Calculated properties

Q: What does HSE06 give for B1 NbC?
A: The cell volume is 88.27 Å³ and the number of atoms in the cell is 8.

Task: estimate the MACE-MPA-0 (machine-learned potential) result for TiLaO₃ [No. 156].
Answer: cell volume (5 atoms) 67.86 Å³